Computed values

Compound & Space group & Method & Result \\
\hline
BaCuLuSe3 & Cmcm & r²SCAN & cell volume 604.6 Å³; number of atoms in the cell 24 \\
wurtzite aluminum arsenide & - & CHGNet 0.3.0 (machine-learned potential) & cell volume 94.24 Å³; number of formula units Z 2 \\
Sb6TeSe5 & P3m1 & optB88-vdW & cell volume 362.3 Å³; number of formula units Z 1 \\
KNa2AgCl4 & Cmcm & r2SCAN+rVV10 & cell volume 785.3 Å³; number of formula units Z 4 \\
Sr5CaAs4P2 & Amm2 & HSE06 & cell volume (24 atoms) 702.4 Å³ \\
CrFeP2Pt2 & P-62m & PBE & cell volume (18 atoms) 252.6 Å³ \\
MoO6Sc2 & P42/mnm & r²SCAN & cell volume 210.2 Å³; number of formula units Z 2; volume per atom 11.68 Å³ \\
CuS7Sc3Si & P63 & PBEsol & cell volume 419.7 Å³; number of formula units Z 2; volume per atom 17.49 Å³ \\
Ni2Si2Ta & I4/mmm & r²SCAN & cell volume (Z = 2) 126.5 Å³ \\
HfTe8W & P422 & PET-OMat-S (machine-learned potential) & cell volume 303.2 Å³; number of formula units Z 1; volume per atom 30.32 Å³ \\
Ag5In3O4 & C2/m & PBE & cell volume 488.8 Å³; number of formula units Z 2 \\
Cl7Cs3Sn2 & I4/mmm & r2SCAN+rVV10 & cell volume 853.9 Å³; number of atoms in the cell 24 \\
hafnium triselenide & P21/m & r2SCAN+rVV10 & cell volume (8 atoms) 188.9 Å³; volume per atom 23.61 Å³ \\
lithium niobate-type zinc metagermanate & - & WC & cell volume (hexagonal axes) 292.3 Å³; number of atoms in the cell 30; volume per atom 9.742 Å³ \\
scandium dioxide & C2/m & r2SCAN+rVV10 & cell volume 125.4 Å³; number of formula units Z 4 \\
HN2Re & Pmn21 & r2SCAN+rVV10 & cell volume (8 atoms) 71.68 Å³; volume per atom 8.960 Å³ \\